When Pb2RbBr5 in I4/mcm is calculated with r2SCAN+rVV10, the volume of the conventional unit cell is 1015 Å³ and the number of atoms in the cell is 32.
We ran r2SCAN on Hf2TiC2 in C2/m and found that its unit cell volume is 280.4 Å³ and its number of formula units Z is 4.